MnPd2Pb intermetallic (Fm-3m, no. 225) by r2SCAN → unit cell volume 276.3 Å³, number of formula units Z 4
Pd5Sn (C2/m) by PET-OMat-S (machine-learned potential) → unit cell volume 192.1 Å³, number of formula units Z 2
C10H9NO4 (P-1, no. 2) by r2SCAN+rVV10 → unit cell volume 439.2 Å³, number of atoms in the cell 48
thorium hafnium tantalum antimonide Th2HfTaSb2 (Immm, no. 71) by r2SCAN → unit cell volume 311.2 Å³, number of formula units Z 2
NdGa2Sb (P4/mmm) by r2SCAN → unit cell volume 92.02 Å³, number of atoms in the cell 4
Sr2Ga3 (Cmcm) by r2SCAN → unit cell volume 557.8 Å³, number of formula units Z 4
titanium vanadium silicide TiVSi2 (R-3m, no. 166) by PET-MAD-S 1.6 (machine-learned potential) → unit cell volume (hexagonal axes) 182.6 Å³, number of formula units Z 3
hafnium zirconium aluminum nitride HfZr5Al3N3 (Cm, no. 8) by GAM → unit cell volume (24 atoms) 387.3 Å³
Bi2Se3 (Imm2) by r2SCAN+rVV10 → unit cell volume 305.4 Å³, number of atoms in the cell 10
Sc5PdZn4 (P4/mmm) by PBEsol → unit cell volume 178.6 Å³, number of atoms in the cell 10
ordered Ba0.5Sr0.5TiO3 (P4/mmm, no. 123) by LDA+U → unit cell volume 120.6 Å³, number of atoms in the cell 10, volume per atom 12.06 Å³
monoclinic gallium sesquisulfide by r2SCAN-L → unit cell volume (20 atoms) 439.6 Å³, volume per atom 21.98 Å³
V3W2Bi2 intermetallic (I4/mmm, no. 139) by r2SCAN → unit cell volume 267.8 Å³, number of atoms in the cell 14
B2NSb (P-6m2, no. 187) by vdW-DF-C09 → unit cell volume 59.26 Å³, number of formula units Z 1
MgPb3Se3SnTe2 (Cm, no. 8) by PBE → unit cell volume 606.4 Å³, number of formula units Z 2
RbIn31 (I4/mmm) by r2SCAN → unit cell volume (64 atoms) 1739 Å³